Calculated properties

With DFT-r2SCAN, we obtain for Fe₂Pt₈In intermetallic in C2/m a Fermi-level density of states g(E_F) in the presence of SOC of 0.65 per eV per atom.
With DFT-r2SCAN, we obtain for La₉Ru₂Ir₄ intermetallic in P-3c1 a Fermi-level density of states g(E_F) in the presence of SOC of 0.53 per eV per atom and a cohesive energy with SOC of 5.36 eV/atom.
With DFT-r2SCAN, we obtain for LaMgIrZn₂ intermetallic in Imm2 a Fermi-level density of states g(E_F) in the presence of SOC of 0.48 per eV per atom and a cohesive energy with SOC of 3.42 eV/atom.
With DFT-r2SCAN, we obtain for V₄Pt₅Zn intermetallic in P4/mmm a Fermi-level density of states g(E_F) in the presence of SOC of 0.62 per eV per atom and a cohesive energy with SOC of 5.20 eV/atom.
Calculations on WRh3 in Pmmn with DFT-r2SCAN yield a Fermi-level density of states g(E_F) in the presence of SOC of 0.86 per eV per atom and a cohesive energy with SOC of 6.10 eV/atom.
With r2SCAN+rVV10, we obtain for ZrBi₄ intermetallic in I-42m a Fermi-level density of states g(E_F) in the presence of SOC of 0.61 per eV per atom.
With DFT-r2SCAN, we obtain for Ti₂Pd₅Pt₅ intermetallic in C2/m a Fermi-level density of states g(E_F) in the presence of SOC of 0.73 per eV per atom.
With DFT-r2SCAN, we obtain for La2Ir4ZnSb3 in P-4m2 a Fermi-level density of states g(E_F) in the presence of SOC of 0.44 per eV per atom.
Calculations on La4Bi2Sb in I-42d with r2SCAN+rVV10 yield a Fermi-level density of states g(E_F) in the presence of SOC of 0.92 per eV per atom.
Calculations on Ta4C3N in Pm-3m with DFT-r2SCAN yield a Fermi-level density of states g(E_F) in the presence of SOC of 0.33 per eV per atom and a cohesive energy with SOC of 7.98 eV/atom.
Calculations on Sr₃Pd₄Sn₇ intermetallic in C2/m with DFT-r2SCAN yield a Fermi-level density of states g(E_F) in the presence of SOC of 0.42 per eV per atom.
Calculations on Zr₄C₃Sb in P6₃/mmc with DFT-r2SCAN yield a Fermi-level density of states g(E_F) in the presence of SOC of 0.24 per eV per atom.
With r2SCAN+rVV10, we obtain for CuBi in Pmma a Fermi-level density of states g(E_F) in the presence of SOC of 0.25 per eV per atom.
With DFT-r2SCAN, we obtain for Ta₃Ni₂Si (tantalum nickel silicide) in Fd-3m a Fermi-level density of states g(E_F) in the presence of SOC of 0.68 per eV per atom and a cohesive energy with SOC of 6.48 eV/atom.
Calculations on Cu₂AuZn₃ intermetallic in Cmmm with DFT-r2SCAN yield a Fermi-level density of states g(E_F) in the presence of SOC of 0.25 per eV per atom.
Calculations on Pd₁₂Pt₃In intermetallic in P4/mmm with DFT-r2SCAN yield a Fermi-level density of states g(E_F) in the presence of SOC of 1.36 per eV per atom.
With DFT-r2SCAN, we obtain for SrAu₃Ge₃ (strontium gold germanide) in P2₁/m a Fermi-level density of states g(E_F) in the presence of SOC of 0.30 per eV per atom.
Calculations on SmPtGe (samarium platinum germanide) in Pnma with DFT-r2SCAN yield a Fermi-level density of states g(E_F) in the presence of SOC of 0.48 per eV per atom.
With DFT-r2SCAN, we obtain for HfTi4Ni in P4/mmm a Fermi-level density of states g(E_F) in the presence of SOC of 1.06 per eV per atom and a cohesive energy with SOC of 4.95 eV/atom.
Calculations on Cu₃MnTe₄ (copper manganese telluride) in P-43m with r2SCAN+rVV10 yield a Fermi-level density of states g(E_F) in the presence of SOC of 0.50 per eV per atom.
Calculations on Ni₂RhTe₂ (nickel rhodium telluride) in P2₁/m with DFT-r2SCAN yield a Fermi-level density of states g(E_F) in the presence of SOC of 0.59 per eV per atom.
With DFT-r2SCAN, we obtain for Sr₂Au₅Zn₂ intermetallic in P4/mmm a Fermi-level density of states g(E_F) in the presence of SOC of 0.29 per eV per atom.
With r2SCAN+rVV10, we obtain for La8Bi3Te4Se in R-3m a Fermi-level density of states g(E_F) in the presence of SOC of 0.45 per eV per atom.
Calculations on Zr₂Ta₄Al₃C₃ (zirconium tantalum aluminum carbide) in C2/c with DFT-r2SCAN yield a Fermi-level density of states g(E_F) in the presence of SOC of 0.34 per eV per atom and a cohesive energy with SOC of 6.94 eV/atom.